## SrCuAuSn2 (I-4m2)
r2SCAN results
energy above hull: 57 meV/atom
cohesive energy: 3.56 eV/atom
states at Fermi level: 0.31 per eV per atom
unenhanced Sommerfeld coefficient: 3.70 mJ/(mol K²)
density: 8.07 g/cm³
formation energy with spin-orbit coupling: -0.440 eV/atom

## NiIn3 (Pnma)
r2SCAN results
energy above hull: 51 meV/atom
cohesive energy: 3.06 eV/atom
states at Fermi level: 0.34 per eV per atom
unenhanced Sommerfeld coefficient: 3.24 mJ/(mol K²)
density: 8.38 g/cm³

## MnAu8Ga2 (C2/m)
r2SCAN results
energy above hull: 44 meV/atom
cohesive energy: 3.43 eV/atom
states at Fermi level: 0.26 per eV per atom
unenhanced Sommerfeld coefficient: 6.7 mJ/(mol K²)
density: 15.57 g/cm³
formation energy with spin-orbit coupling: -0.138 eV/atom

## In2Ga3Sn (C2/c)
r2SCAN results
energy above hull: 125 meV/atom
cohesive energy: 2.64 eV/atom
states at Fermi level: 0.40 per eV per atom
unenhanced Sommerfeld coefficient: 5.70 mJ/(mol K²)
density: 6.79 g/cm³
formation energy with spin-orbit coupling: 0.126 eV/atom

## ordered In0.5Ga0.5P0.75As0.25 (Cmm2)
r2SCAN results
lowest optical phonon at the zone centre (negative if imaginary): 68.16 cm⁻¹
heat capacity at constant pressure at 300 K: 45.22 J/(mol K)
entropy at 298.15 K: 60.96 J/(mol K)

## Y3Pd2In2 (Cmmm)
r2SCAN results
energy above hull: 51 meV/atom
cohesive energy: 4.43 eV/atom
states at Fermi level: 0.49 per eV per atom
unenhanced Sommerfeld coefficient: 8.12 mJ/(mol K²)
density: 7.08 g/cm³

## FePt3O8 (P63mc)
r2SCAN results
vibrational entropy (50 K): 13 J/(mol K)
vibrational entropy (100 K): 48 J/(mol K)
vibrational entropy (200 K): 128 J/(mol K)
vibrational entropy (298 K): 205 J/(mol K)
vibrational entropy (600 K): 380 J/(mol K)
vibrational entropy (1000 K): 524 J/(mol K)

## manganese disilicide (MnSi2) (Fm-3m)
PBEsol+DMFT results
electronic heat capacity coefficient γ: 36.09 mJ/(mol K²)

## Sr8RhCu2 (C2/m)
r2SCAN+rVV10 results
energy above hull: 85 meV/atom
cohesive energy: 2.71 eV/atom
states at Fermi level: 0.57 per eV per atom
unenhanced Sommerfeld coefficient: 14.9 mJ/(mol K²)
density: 3.35 g/cm³

## ScZrRuZn (P4mm)
r2SCAN results
energy above hull: 33 meV/atom
cohesive energy: 4.90 eV/atom
states at Fermi level: 0.66 per eV per atom
unenhanced Sommerfeld coefficient: 6.20 mJ/(mol K²)
density: 7.08 g/cm³

## FePSe (Immm)
PBEsol+DMFT results
electronic heat capacity coefficient γ: 10.644 mJ/(mol K²)

## amorphous niobium lanthanum titanium oxide (La/(Nb+La+Ti) = 0.37, Ti/(Nb+La+Ti) = 0.24)
r2SCAN+rVV10 results
remark: a learned potential made the glass
vibrational entropy at 300 K: 2.54 k_B per atom
zero-point energy: 66.1 meV/atom

## MnFeNi2B4 (Pmm2)
r2SCAN, harmonic results
ratio of the lowest phonon gap's upper edge to its lower (1 if there is no gap) by r2SCAN: 1.37
zero-point energy by r2SCAN: 74.7 meV per atom
vibrational entropy at 298 K by r2SCAN: 126.4 J/(mol K)
harmonic heat capacity per volume at 298 K by r2SCAN: 3.71 MJ/(m³·K)

## VIrSi (Pnma)
r2SCAN results
energy above hull: 0.0 meV/atom
cohesive energy: 6.29 eV/atom
states at Fermi level: 0.07 per eV per atom
unenhanced Sommerfeld coefficient: 0.48 mJ/(mol K²)
density: 10.69 g/cm³
formation energy with spin-orbit coupling: -0.790 eV/atom

## AgRh2Se4 (Fd-3m)
r2SCAN results
energy above hull: 6 meV/atom
cohesive energy: 3.85 eV/atom
states at Fermi level: 0.74 per eV per atom
unenhanced Sommerfeld coefficient: 12.18 mJ/(mol K²)
density: 7.06 g/cm³

## W–Ti–Al glass (68 at.% W, 17 at.% Ti and 15 at.% Al)
r2SCAN results
remark: a learned potential made the glass; some cells are partly ordered
vibrational entropy at 300 K: 4.08 k_B per atom
zero-point energy: 32.5 meV/atom